Computed values

Crystal & Symmetry & Functional & Result \\
\hline
In7Al & Fm-3m & r2SCAN & first-neighbor distance r(In–Al) 3.29 Å; distance between nearest indium atoms 3.29 Å \\
orthorhombic YCo5Ga7 & #44 & r2SCAN & single-crystal elastic constant C44 69.5 GPa; single-crystal elastic constant C55 67.7 GPa; single-crystal elastic constant C66 71.8 GPa \\